Calculated properties

ThMo$_{6}$Se$_{8}$ [R-3] by r²SCAN+rVV10 -> V/N 20.5 Å3/atom
C$_{12}$H$_{7}$Br$_{2}$N [P2$_{1}$] by HSE06 -> computed E$_{g}$ (direct) 3.67 eV, computed band gap in the presence of spin-orbit coupling 3.61 eV
Ta$_{2}$Ru$_{4}$NiPt [P4/mmm] by HSE06 (remark: doubtful: it includes the strain energy of another functional's geometry) -> ΔH$_{f}$ -0.47 eV per atom
ZnGa4As4S [R3m], O on As's site, site 3a at 0 0 0.95 by r²SCAN with HSE06 band edges -> zero-phonon line for hole capture in charge state 0 1.10 eV, relaxation energy for hole capture in charge state 0 0.24 eV, avg. phonon energy (h⁺ capture at q = 0) 19 meV, classical barrier for nonradiative hole capture in charge state 0 0.76 eV, vertical emission energy for radiative hole capture by the 0 state 0.86 eV, FWHM at 300 K of the luminescence from hole capture by a centre of charge 0 0.27 eV
Li$_{2}$BaNb$_{2}$O$_{7}$ [I4/mmm] by SCAN -> V/N 12.1 Å3/atom
CaYPt$_{4}$In$_{2}$ [P-6m2] by N12 -> V/N 20.0 Å3/atom
(131) Hf$_{6}$C$_{5}$O surface [C2/m], top layer Hf$_{6}$C$_{5}$O, then Hf$_{6}$C$_{5}$O by r2SCAN -> vacuum work function 3.09 eV
Y$_{4}$Ga$_{2}$O$_{9}$ [P2$_{1}$/c], Y-site vacancy (VY), 4e (0.41, 0.63, 0.06) by r²SCAN with HSE06 band edges (remark: further charges may be stable) -> zero-phonon line for electron capture in charge state -2 3.40 eV, lattice relaxation energy for electron capture by the -2 charge state 1.27 eV, mean phonon energy E$_{ph}$ for capture of an electron by the -2 charge state 46 meV, lower bound on the electron–phonon coupling strength (Huang–Rhys S) for electron capture at defect charge -2 27.8, classical CC-diagram barrier to nonradiative electron trapping by a defect of charge -2 0.89 eV, luminescence peak if a centre of charge -2 captures an electron radiatively 2.13 eV
2H-WS$_{2}$ [P6$_{3}$/mmc], Al incorporated on the W sublattice (AlW) by HSE06 (remark: further charges may be stable) -> acceptor ionization energy (0/1−) 0.39 eV, transition level ε(0/1−) measured down from the CBM 1.20 eV
Li2CrHf2S6 [C2/m] by r2SCAN -> mean atoms-in-molecules (AIM) charge on Li 0.91 e, mean atoms-in-molecules (AIM) charge on Cr 1.27 e, mean atoms-in-molecules (AIM) charge on Hf 2.25 e, mean atoms-in-molecules (AIM) charge on S -1.26 e
CaLaNi2Al4 [Amm2] by r2SCAN -> mean interband ε″ (800–2500 nm) 30
YPd$_{3}$ [I4/mmm] by r2SCAN -> mean atoms-in-molecules (AIM) charge on Y 1.74 e, mean atoms-in-molecules (AIM) charge on Pd -0.58 e
Ag$_{6}$SiO$_{4}$(SeO$_{4}$) [I4$_{1}$/amd] by r2SCAN -> shear modulus 24.4 GPa, modulus of elasticity in tension 66.7 GPa, transverse contraction ratio 0.37, theoretical density 6.55 g/cc, modulus of hydrostatic compression 82.5 GPa, universal anisotropy 0.29
Ac$_{2}$SiCl$_{2}$ [P-3m1] by r²SCAN+rVV10 -> E_above_hull 0.0 meV/atom, energy of cohesion 4.93 eV per atom, theoretical density 5.86 g/cc, energy of formation including the spin-orbit interaction -1.902 eV per atom
Pb4FeSb6S14 [P21/c] by PBE -> ΔH$_{f}$ -0.34 eV per atom
BaPd(SeO$_{3}$)$_{2}$ [C2/c], mobile holes (h⁺) by r²SCAN+SOC -> Seebeck coefficient at 900 K and a carrier concentration of 1e+18 cm⁻³ 728 uV/K, Seebeck coefficient at 900 K and a carrier concentration of 1e+19 cm⁻³ 530 uV/K, Seebeck coefficient at 900 K and a carrier concentration of 1e+20 cm⁻³ 333 uV/K, Seebeck coefficient at 900 K and a carrier concentration of 1e+21 cm⁻³ 143 uV/K